Simulation summary

Compound & Space group & System & Functional & Remark & Result \\
\hline
Tb₂OS₂ & P2₁/c, #14 & - & r2SCAN & 4f levels left out & E_hull 6 meV atom⁻¹; density 6.77 g/cc \\
FeRh5 & C2/m & - & r2SCAN & - & D(EF) 1.05 per eV per atom \\
RhTa₄(110) surface & I4/m, #87 & film thickness 5.0 Å & LDA & doubtful: it includes the strain energy of another functional's geometry & γ_surf 3.80 J/m^2 \\
ordered Sn₀.₅Ge₀.₅Se & C2/m, #12 & -2% axial strain in the [0001] direction & PBEsol & - & volume per atom 23.6 A^3/atom \\
WNa₃F₇ & Cm, #8 & - & r²SCAN+U & - & Bader partial charge averaged over Na sites 0.91 e; Bader partial charge averaged over W sites 2.73 e; Bader partial charge averaged over F sites -0.78 e \\
In₂PdRu & P4/mmm, #123 & - & r2SCAN & - & Vzz at the Ru nucleus 2.06 ×10²¹ V/m²; EFG asymmetry parameter η at the Ru site 0.00; Ru quadrupolar coupling constant CQ (absolute value) 23.0 MHz; highest nuclear quadrupole resonance frequency of ruthenium 6.89 MHz; Vzz at the Pd nucleus -4.20 ×10²¹ V/m²; EFG asymmetry parameter η at the Pd site 0.00 \\
SnZnRuCo & F4̄3m, #216 & - & r²SCAN + SOC & - & Co orbital moment for magnetization along [1 1̄ 1] 0.044 Bohr magnetons; Co orbital moment for magnetization along [110] 0.043 Bohr magnetons \\
xenotime YPO4 & I41/amd & (100) surface, ending in O over YPO2 & r2SCAN & - & γ_surf 0.76 J/m^2 \\
IrRuMn₆ & P4/m, #83 & - & r2SCAN & - & unscreened plasma energy of the conduction electrons 3.47 eV; minimum unscreened plasma energy over polarizations 3.38 eV; lowest volume plasmon energy Ep 10.76 eV; absorptance averaged over the solar spectrum in the opaque limit 41 %; daylight transmittance of a 10 nm film 16 %; spectral width of the hyperbolic regime 0.00 eV \\
B-type aluminum metaphosphate & - & - & r2SCAN & - & r.m.s. amplitude of vibration of aluminum parallel to the a axis at 298 K 0.069 angstrom; root mean square displacement (RMSD) of Al along the crystallographic b axis at 298 K 0.072 angstrom; root-mean-square displacement of aluminum along the c axis at 298 K 0.070 angstrom; r.m.s. amplitude of vibration of phosphorus parallel to the a axis at 298 K 0.075 angstrom; root mean square displacement (RMSD) of P along the crystallographic b axis at 298 K 0.072 angstrom; root-mean-square displacement of phosphorus along the c axis at 298 K 0.071 angstrom \\
PdGeS₃ & C2/m, #12 & hole carriers & r²SCAN + SOC & The undoped crystal's own electrons and holes change the coefficient by 10 μV/K or more up to 10¹⁸ per cm³ at 900 K, and the second set's often at heavier doping and lower temperature too. Those values hang on the gap, and on giving electrons and holes the same relaxation time. r2SCAN usually makes a gap too narrow & Seebeck coefficient at 600 K and a carrier concentration of 1e+18 cm⁻³ 671 μV K⁻¹; Seebeck coefficient at 600 K and a carrier concentration of 1e+19 cm⁻³ 473 μV K⁻¹; Seebeck coefficient at 600 K and a carrier concentration of 1e+20 cm⁻³ 281 μV K⁻¹; Seebeck coefficient at 600 K and a carrier concentration of 1e+21 cm⁻³ 127 μV K⁻¹ \\
InZr₄N₃ & P6₃/mmc, #194 & neutral missing N atom (site 1 of 2), 48-atom cell, chemical potentials of the pure elements & r²SCAN+SOC & - & defect formation enthalpy ΔHf 3.79 eV \\
ReH7C2O5 & P-1 & - & r²SCAN+rVV10 & - & number of electrons in occupied 2p states per O atom 4.7; O 2p-band center vs. VBM (occupied states) -2.63 eV \\
InTeBr & P2₁/c, #14 & - & r²SCAN + SOC & - & undoped electrical conductivity over relaxation time at 900 K 3.2e-05 ×10¹⁸ per Ω m s \\
MgCN₂ (magnesium cyanamide) & R3̄m, #166 & Cu-for-Mg substitution & HSE06 & - & trap level Et − Ev (+1/0) 0.17 eV; trap depth Ec − Et (+1/0) 4.91 eV; trap level Et − Ev (0/−1) 2.26 eV; trap depth Ec − Et (0/−1) 2.82 eV; trap level Et − Ev (−1/−3) 4.57 eV; trap depth Ec − Et (−1/−3) 0.52 eV \\
BaSc2Te4 & Pnma & Ba on Sc's site, site 4c at 0.06 0.25 0.39 & HSE06 & - & trap level Et − Ev (0/−1) 0.02 eV; trap depth Ec − Et (0/−1) 1.02 eV \\